lithium niobite (LiNbO2)
functional: HSE06
energy of formation: -2.5 eV per atom

LaSnPb2 (P4/mmm, #123)
functional: LDA
energy of formation: -0.6 eV per atom

Nb2CSn MAX phase (P63/mmc)
functional: PBEsol
energy of formation: -0.5 eV per atom

Lu4N2S3 (C2/m)
functional: r2SCAN
energy of formation: -2.2 eV per atom

PbGeO3 (R-3)
functional: r2SCAN+rVV10
energy of formation: -1.7 eV per atom

TlC2O2 (C2/m, #12)
functional: r2SCAN
energy of formation: -0.7 eV per atom

ScIr5P (P4/mmm, #123)
functional: r2SCAN
energy of formation: -0.6 eV per atom

AlVO4 (C2/m)
functional: r2SCAN
energy of formation: -2.8 eV per atom